Computed values

At the r²SCAN level, intermetallic La2Au2Al (space group C2/m, monoclinic) shows a DOS at EF of 0.83 per eV per atom.
According to r2SCAN+rVV10, lead lutetium telluride (PbLu2Te4) (space group P2/m, monoclinic) has a minimum Lu–Te interatomic distance of 2.97 Å and a minimum Pb–Te interatomic distance of 3.18 Å.